{"formula": "Ga5P3Sb2", "sg": "R3m, no. 160", "xc": "optB88-vdW", "volume of the conventional unit cell (hexagonal axes, 30 atoms) [Å³]": 740.1}
{"formula": "Rb3LiHf11Te24", "sg": "P-1", "xc": "r²SCAN+rVV10", "volume of the conventional unit cell [Å³]": 2648, "number of atoms in the cell": 78, "volume per atom [Å³]": 33.95}